Cs3Y3PuS8 [R-3m] | HSE06 | calculated direct band gap 2.12 eV
InAs3O9 [Cc] | r2SCAN (remark: signs depend on the cell's orientation) | clamped-ion electro-optic coefficient r23 -0.89 pm/V | clamped-ion electro-optic coefficient r42 -0.91 pm/V | clamped-ion electro-optic coefficient r33 0.77 pm/V | clamped-ion electro-optic coefficient r11 -0.41 pm/V | clamped-ion electro-optic coefficient r13 0.33 pm/V | clamped-ion electro-optic coefficient r51 0.33 pm/V
Mo4SSe6Te [Cm] | HSE06+D3(BJ) | calculated Eg (direct) 1.417 eV
VMnRh2 [P4/mmm] | r2SCAN | average Bader volume of V 9.8 Å³ | average Bader volume of Mn 10.7 Å³ | average Bader volume of Rh 17.0 Å³
ReBr3 (rhenium tribromide) [R-3m] | r2SCAN+rVV10 | vibrational Helmholtz energy A_vib at 50 K 26 meV/atom | vibrational Helmholtz energy A_vib at 100 K 20 meV/atom | vibrational Helmholtz energy A_vib at 200 K -3 meV/atom | vibrational Helmholtz energy A_vib at 298 K -38 meV/atom | vibrational Helmholtz energy A_vib at 600 K -188 meV/atom | vibrational Helmholtz energy A_vib at 1000 K -447 meV/atom
Mn3Ge [P63/mmc], (10-11) surface, 15.0 Å film | PBEsol (remark: doubtful) | average nearest-neighbor distance ⟨dNN⟩ 2.449 Å | slab thickness d between the centres of the outermost atoms 14.20 Å | shortest interatomic distance 2.360 Å
Ba3Cr2O8 (barium chromate(V)) [R-3m] | r2SCAN0 | local spin moment on Cr 0.78 μB
Ba2La2Ge4O13 [C2/c] | r2SCAN | zz component of the Ba electric-field-gradient tensor in its principal axis system 9.04 ×10²¹ V/m² | η of the EFG at Ba 0.96 | absolute value of the nuclear quadrupole coupling constant of barium 51.6 MHz | highest NQR transition frequency for Ba 29.5 MHz | zz component of the La electric-field-gradient tensor in its principal axis system -6.13 ×10²¹ V/m² | η of the EFG at La 0.92